We ran BEEF-vdW on tetragonal AuTa [P4/mmm] and found that its volume of the conventional unit cell is 35.71 Å³ and its number of formula units Z is 1.

We ran PBE+U on trigonal Co2Li14O9 [P-3] and found that its volume of the conventional unit cell is 232.0 Å³, its number of atoms in the cell is 25 and its volume per atom is 9.280 Å³.